tetragonal Li₂CeNpF₈ [I4̄] by r2SCAN+U -> unsigned on-site spin magnetic moment (Ce, w/ SOC) 0.94 μB, unsigned on-site spin magnetic moment (Np, w/ SOC) 3.36 μB
rhombohedral Ti₂Co₃Ge₂ [R3m] by r2SCAN -> interband contribution to ε2 at 3 eV 23, interband contribution to ε2 at 5 eV 10
monoclinic Sr₃Au₄P₂ [C2/m] by r2SCAN -> stiffness coefficient c44 32.7 GPa, stiffness coefficient c55 40.1 GPa, stiffness coefficient c66 30.9 GPa, stiffness coefficient c15 -14.1 GPa, stiffness coefficient c25 -15.0 GPa, stiffness coefficient c35 -15.1 GPa
orthorhombic V₂FeRh₅ [Pbam] by r2SCAN -> Bader partial charge averaged over V sites 1.24 e, Bader partial charge averaged over Fe sites 0.39 e, Bader partial charge averaged over Rh sites -0.57 e
orthorhombic Pt₃CuAl [Cmcm] by r2SCAN -> shear modulus 75 GPa, Young's modulus E 203 GPa
monoclinic Zr₂TiSn₂Se₁₀ [C2/m], 2D slab, 1 layer by rVV10 -> cleaving energy 0.38 J m⁻²
cubic potassium tantalate [Pm3̄m], -2% uniaxial strain along [111] by HSE06 -> calculated E_gap 3.46 eV [observed: unstrained KTaO3 (perovskite, Pm-3m): band gap 3.5 eV (approximate)]
InHfSnOx glass (In:Hf:Sn = 62:30:8) by r2SCAN+rVV10 (remark: a learned potential made the glass; this method failed its lab check; its conductivities tend to be low) -> Allen-Feldman thermal conductivity at 300 K 0.826 W/(m·K), coefficient of thermal diffusivity at 300 K 0.333 mm²/s